Simulation summary

Q: What does MACE-MPA-0 (machine-learned potential) give for Y8AsP3Sb4 (#139)?
A: The cell volume V is 857.8 Å³ and the number of formula units Z is 2.

Task: estimate the DFT-r2SCAN result for NaBF4 (#82).
Answer: cell volume V 261.8 Å³ and number of atoms in the cell 12

Q: What does r2SCAN+D3 give for pyrite-type CoSe2?
A: The cell volume V (12 atoms) is 199.4 Å³ and the volume per atom is 16.62 Å³.

Task: estimate the DFT-r2SCAN result for Ca3GeO5 (#215).
Answer: cell volume V 130.0 Å³, number of formula units Z 1 and volume per atom 14.45 Å³

Q: What does EAM (force field) give for PtTi (#12)?
A: The cell volume V is 128.4 Å³, the number of formula units Z is 4 and the volume per atom is 16.05 Å³.

Q: What does DFT-r2SCAN give for AgGa5Te8 (#111)?
A: The cell volume V is 440.8 Å³ and the number of atoms in the cell is 14.

Q: What does PET-OMAD-S (machine-learned potential) give for In4AlP5 (#160)?
A: The cell volume V (hexagonal axes) is 730.7 Å³ and the number of formula units Z is 3.

Q: What does OFR2 give for Mg2SiS4 (#121)?
A: The cell volume V is 318.4 Å³ and the number of atoms in the cell is 14.

Task: estimate the DFT-r2SCAN result for Mg2ZnTe3 (#36).
Answer: cell volume V (Z = 4) 767.5 Å³

Task: estimate the DFT (LDA) result for Ba2TiS2Te2 (#139).
Answer: cell volume V (14 atoms) 384.0 Å³

Q: What does r2SCAN+rVV10 give for Ni2MoSe5 (#13)?
A: The cell volume V is 1223 Å³ and the number of atoms in the cell is 64.

Task: estimate the DFT-r2SCAN result for SrCaMg2 (#225).
Answer: cell volume V 545.8 Å³ and number of formula units Z 4

Task: estimate the DFT-r2SCAN result for Au6In2Ga (P-62m).
Answer: cell volume V 165.6 Å³ and number of formula units Z 1

Task: estimate the DFT-PBEsol result for RbSn2PCl6 (#123).
Answer: cell volume V 301.2 Å³ and number of atoms in the cell 10

Q: What does PET-OMat-S (machine-learned potential) give for LiAu2Sb2 (I4/mmm)?
A: The cell volume V (Z = 2) is 253.4 Å³.

Q: What does DFT-r2SCAN give for K3W2Co4As6 (#139)?
A: The cell volume V is 607.5 Å³ and the number of formula units Z is 2.

Task: estimate the r2SCAN+D3(BJ) result for ordered In0.75Ga0.25Te (#156).
Answer: cell volume V (8 atoms) 274.4 Å³

Task: estimate the DFT-PBEsol result for Ca2PtSe (#166).
Answer: cell volume V (hexagonal axes, Z = 3) 295.4 Å³ and volume per atom 24.62 Å³

Q: What does DFT-r2SCAN give for Tb3Co11B4 (P6/mmm)?
A: The cell volume V is 212.2 Å³ and the number of formula units Z is 1.

Task: estimate the DFT-r2SCAN result for Mg11As4Se5 (#12).
Answer: cell volume V 2004 Å³ and number of atoms in the cell 80

Q: What does SevenNet-0 (machine-learned potential) give for Ti3Ir2NiGa2Al (#38)?
A: The cell volume V is 266.7 Å³ and the number of formula units Z is 2.

Task: estimate the DFT-r2SCAN result for RuAg (#123).
Answer: cell volume V 30.75 Å³ and number of formula units Z 1

Q: What does PET-MAD-S 1.6 (machine-learned potential) give for PdZr2 (#140)?
A: The cell volume V (12 atoms) is 243.3 Å³.

Task: estimate the DFT-r2SCAN result for ordered Cs0.5Rb0.5Br (#123).
Answer: cell volume V 151.4 Å³, number of atoms in the cell 4 and volume per atom 37.86 Å³